Crystal & Symmetry & Method & Result \\
\hline
W5Nb & Cmmm & MACE-MPA-0 (machine-learned potential) & cell volume V 196.2 Å³; number of formula units Z 2 \\
RuAl7 intermetallic & Pmmm & HSE06 & unit cell volume 122.3 Å³; number of atoms in the cell 8 \\
magnesium tin sulfide (MgSnS2) & P6_3mc & SCAN+rVV10 & cell volume 197.6 Å³; number of atoms in the cell 8; volume per atom 24.71 Å³ \\
potassium aluminum telluride (KAlTe2) & I4/mcm & r²SCAN & volume of the unit cell 523.7 Å³; number of formula units Z 4 \\